{"compound": "Ho2PoS2", "space_group": "Immm", "method": "HSE06+D3", "ρ_calc [g/cm^3]": 6.90, "energy relative to competing phases [meV atom⁻¹]": 79}
{"compound": "ScZr2Al2", "space_group": "P4/mbm", "method": "r²SCAN", "mean atomic volume [Å³ per atom]": 20.8}
{"compound": "alpha-alumina", "system": "C substituting for Al adjacent to a vacancy on the O sublattice", "method": "HSE", "remark": "C_Al–v_O(+3) may not be converged; C_Al–v_O can rearrange into a lower defect", "total spin moment for q = +3 [Bohr magnetons]": 0}
{"compound": "Ca4SnS5", "space_group": "I4", "method": "r²SCAN", "effective mass of conduction electrons within the a–b plane [m_0]": 0.51, "electron m* (∥ c) [m_0]": 0.42}
{"compound": "WSe2", "space_group": "P63mc", "system": "electrons", "method": "r2SCAN+SOC", "remark": "The undoped crystal's own electrons and holes change the coefficient by 10 μV/K or more up to 10¹⁸ per cm³ at 900 K, and the second set's often at heavier doping and lower temperature too. Those values hang on the gap, and on giving electrons and holes the same relaxation time. r2SCAN usually makes a gap too narrow. HSE06 gives these bands a gap of 1.46 eV", "Seebeck coefficient at 600 K and a carrier concentration of 1e+18 cm⁻³ [μV/K]": -674, "Seebeck coefficient at 600 K and a carrier concentration of 1e+19 cm⁻³ [μV/K]": -476, "Seebeck coefficient at 600 K and a carrier concentration of 1e+20 cm⁻³ [μV/K]": -284, "Seebeck coefficient at 600 K and a carrier concentration of 1e+21 cm⁻³ [μV/K]": -129}
{"compound": "Pd4Pt5Al4", "space_group": "I4/m", "method": "r²SCAN", "electronic density of states at the Fermi level N(EF) [per eV per atom]": 0.35}
{"compound": "Sr3AlSn3", "space_group": "C2/m", "system": "119Sn Mössbauer resonance", "method": "r²SCAN", "⟨δ⟩ relative to CaSnO3 or SnO2 [mm/s]": 1.99}
{"compound": "MgB7 (011)/YPO4 (100)", "method": "r2SCAN+rVV10 with HSE06 band edges", "valence band step from the substrate to the film [eV]": 3.63, "conduction band step from the substrate to the film [eV]": -2.09}
{"compound": "LiNdSn", "space_group": "P63mc", "method": "r²SCAN", "ΔEf [eV atom⁻¹]": -0.77}
{"compound": "C8H2CdCl2O4", "space_group": "P21/c", "method": "r2SCAN+rVV10", "in-plane me* [m_0]": 3.5, "me* (DOS) [m_0]": 7.3, "effective density of states in the conduction band at 300 K [per cm³]": 5e+20, "E_CB2 − E_CB1 [eV]": 0.00, "mh* [m_0]": 7.0, "in-plane effective mass of holes [m_0]": 4.8}
{"compound": "PbAlAtO6", "space_group": "P312", "method": "r2SCAN shifted to the HSE06 gap", "long-wavelength index of refraction": 2.27, "high-frequency dielectric constant": 5.14, "589 nm refractive index": 2.61, "long-wavelength refractive-index anisotropy": 0.018, "birefringence (λ = 589 nm)": 0.282, "threshold energy for direct absorption of 1 per micrometer [eV]": 1.60}
{"compound": "Pd3AuGa2", "space_group": "Ibam", "method": "r²SCAN", "reflectance (λ = 450 nm) [%]": 51, "reflectance (λ = 550 nm) [%]": 56, "reflectance (λ = 633 nm) [%]": 63, "reflectance (λ = 650 nm) [%]": 63}
{"compound": "NaYP2O7 (sodium yttrium pyrophosphate)", "space_group": "P21", "method": "r²SCAN", "elastic stiffness C11 [GPa]": 108, "elastic stiffness C12 [GPa]": 31.9, "elastic stiffness C13 [GPa]": 32.0, "elastic stiffness C22 [GPa]": 57.5, "elastic stiffness C23 [GPa]": 2.6, "elastic stiffness C33 [GPa]": 78.9}
{"compound": "In3GaSe3S", "space_group": "Cm", "method": "PET-MAD-S 1.6+D3(BJ) (machine-learned potential)", "softest optical mode frequency at q = 0 (negative if unstable) [cm^-1]": 42.04}
{"compound": "Na3Pm3HfS8", "space_group": "R-3m", "method": "r2SCAN+rVV10 shifted to the HSE06 gap", "refractive index at 589 nm (E ⊥ c)": 2.51, "index of refraction for c-polarized light (589 nm)": 2.29}
{"compound": "polar orthorhombic ZrO2 (100) covered by BaBr2 (100)", "method": "r2SCAN+rVV10", "work of separation per unit area [J/m2]": 0.633, "smallest cross-interface atomic separation [Å]": 2.73, "interfacial dipole [eV]": 0.410}
{"compound": "Be2SiC2", "space_group": "P63mc", "method": "r2SCANh", "ΔEf [eV atom⁻¹]": -0.18}
{"compound": "MgPd3Al9", "space_group": "C2/m", "method": "r²SCAN", "unscreened intraband plasma energy [eV]": 4.27, "lowest bare plasma energy over all polarisations [eV]": 3.93, "ħω of the lowest plasmon [eV]": 16.59, "plasmonic quality factor −ε1/ε2 at 633 nm": 0.29, "solar absorptance of an opaque sample [%]": 30, "VLT (10 nm film) [%]": 13}
{"compound": "Co2AgAl3", "space_group": "P4/mmm", "method": "HSE", "DOS within ~0.4 eV of EF [states/eV per atom]": 0.285}
{"compound": "half-Heusler ZrRuTe", "system": "uniaxially strained by +1.6% along [111]", "method": "DSH", "computed Eg (direct) [eV]": 1.428}
{"compound": "Ba7Cl2F12", "space_group": "P-6", "system": "hole transport", "method": "r2SCAN+SOC", "remark": "The holes are so heavy that they may hop rather than move in bands, which the calculation assumes", "Seebeck coefficient at 300 K and a carrier concentration of 1e+18 cm⁻³ [μV/K]": 681, "Seebeck coefficient at 300 K and a carrier concentration of 1e+19 cm⁻³ [μV/K]": 483, "Seebeck coefficient at 300 K and a carrier concentration of 1e+20 cm⁻³ [μV/K]": 284, "Seebeck coefficient at 300 K and a carrier concentration of 1e+21 cm⁻³ [μV/K]": 87}
{"compound": "InGa2N3", "space_group": "I-4m2", "method": "PBEsol on HSE06 bands+SOC", "basal-plane hole mobility at 300 K [cm²/Vs]": 113.7, "out-of-plane (c-axis) hole mobility at 300 K [cm²/Vs]": 97.18, "hole mobility along the stress direction at 300 K [cm²/Vs]": 97.18, "300 K mobility of holes averaged over directions perpendicular to the stress [cm²/Vs]": 113.7}
{"compound": "C6H7ClO3", "space_group": "P1", "method": "HLE17", "computed Eg (direct) [eV]": 6.148}
{"compound": "Sr2Cu3Ga5", "space_group": "P-4m2", "method": "r²SCAN", "imaginary part of the dielectric constant due to interband transitions at 3 eV": 12, "imaginary part of the dielectric constant due to interband transitions at 5 eV": 6.0}